Calculated properties

| Formula | Space group | Method | Result |
|---|---|---|---|
| Cr3Pd12Cu | P4/mmm | DFT (r2SCAN) | energy above the convex hull 4 meV/atom; energy of cohesion 4.11 eV per atom; total density of states (TDOS) at EF 1.35 per eV per atom; unrenormalised electronic heat capacity coefficient 50.7 mJ/(mol K²); crystal density 10.64 g/cc |
| Sr2Rh4Bi3Sb | P-4m2 | DFT (r2SCAN) | energy above the convex hull 34 meV/atom; energy of cohesion 4.01 eV per atom; total density of states (TDOS) at EF 0.53 per eV per atom; unrenormalised electronic heat capacity coefficient 12.4 mJ/(mol K²); crystal density 9.38 g/cc; DFT+SOC formation energy -0.496 eV per atom |